crystal	symmetry	theory	compression modulus [GPa]
AgHg2InSe4	I-42m, tetragonal	r2SCAN+rVV10	51
Rb3Mg2PbBi3	P2/c, monoclinic	r2SCAN+rVV10	21
LiBeN	Pnma, orthorhombic	r2SCAN+rVV10	105
TiTaRu2	P4/mmm, tetragonal	PET-OMat-S (machine-learned potential)	225